DFT results

According to r2SCAN + spin-orbit coupling, hole carriers in Sc2WO6 (space group P321, trigonal) (remark: The holes are so heavy that they may hop rather than move in bands, which the calculation assumes) has a 900 K Seebeck coefficient when doped to 1e+18 carriers per cubic centimeter of 870 μV K⁻¹, a 900 K Seebeck coefficient when doped to 1e+19 carriers per cubic centimeter of 672 μV K⁻¹, a 900 K Seebeck coefficient when doped to 1e+20 carriers per cubic centimeter of 473 μV K⁻¹ and a 900 K Seebeck coefficient when doped to 1e+21 carriers per cubic centimeter of 276 μV K⁻¹.